Calculated properties

r2SCAN run on Au₅Zn (Cmmm) finished: product of resistivity and electron mean free path along the least favourable axis = 10.8 ×10⁻¹⁶ Ω m²
HSE06+BSE run on CaGeF6 (Fm-3m) finished: EB of the lowest-lying direct exciton = 3.152 eV, energy of the first bright exciton = 6.559 eV, 589 nm refractive index with excitonic contributions included = 1.433
HSE06 + SOC run on In0.8125Al0.1875P/In0.875Ga0.125As0.6875P0.3125 on InP(110) finished: CBO (second layer relative to the first layer) = -0.442 eV, VBO (first layer relative to the second layer) = -0.479 eV, theoretical band gap Eg of the first layer = 1.614 eV, theoretical band gap Eg of the second layer = 0.693 eV
r2SCAN run on YRuSn3 (I4mm) finished: Y 4d partial density of states at the Fermi level per eV per Y atom = 0.34, Ru 4d partial density of states at the Fermi level per eV per Ru atom = 0.60, Sn 5s partial density of states at the Fermi level per eV per Sn atom = 0.061, Sn 5p partial density of states at the Fermi level per eV per Sn atom = 0.20